Calculated properties

half-Heusler NbIrGe was studied in r²SCAN, where its electron effective mass equals 0.27 m_e. Ag2Al2S3Te (C2) (+1.6% uniaxial strain along [001]) was studied in MS-PBEl, where its volume equals 23.8 Å³/atom. SnHfS2Se2 (C2) (on the lattice of SnPtS2Se2) was studied in HSE, where its computed band gap equals 0.00 eV. Within r²SCAN, Y3NbAl8 (R3m) is found to have an absorption of a small sphere in water (400 to 700 nm) of 11 μm²/μm³ and an absorption of a small sphere in water (700 to 1350 nm) of 3.5 μm²/μm³. Within r²SCAN, FeCu3 (I4/mmm) is found to have a longitudinal speed of sound in a polycrystal of 5.084 km/s, a transverse speed of sound in a polycrystal of 2.428 km/s and an elastic Debye temperature of 357.8 K. Within DD-r²SCANH, CaPb2SnTe4 (P2/m) (+2.4% uniaxial strain along [001]) is found to have a computed smallest direct gap of 0.909 eV. Within r²SCAN shifted to the HSE06 gap, CaZrN2 (R-3m) is found to have a refractive index at 589 nm (across c) of 3.46 and a refractive index at 589 nm (along c) of 3.23. Within r²SCAN, GaV3O9 (C2/c) is found to have a formation energy of -2.40 eV/atom. In5Ga2Sb3As4 (R3m) (-3.6% uniaxial strain along [0001], other dimensions held) was studied in HSE, where its energy relative to the unstrained cell equals 12.89 meV/atom and its uniaxial stress, positive in tension equals -4.024 GPa. Sn2GeSi9 (P3m1) (-1.2% uniaxial strain along [0001]) was studied in GGA-PBEsol, where its lowest optical phonon at the zone centre (negative if imaginary) equals 37.52 cm⁻¹. Within r²SCAN+rVV10, a TaP(001)/LaTe(100) stack is found to have a shortest distance across of 3.18 Å. Within r²SCAN, CaY4Pd15 (P4/mmm) is found to have a volume of 17.2 Å³/atom.